Calculated properties

compound; space group; method; imaginary part of the interband dielectric function at 3 eV; imaginary part of the interband dielectric function at 5 eV
Ca12MgCu6; Im-3; DFT-r2SCAN; 3.8; 2.7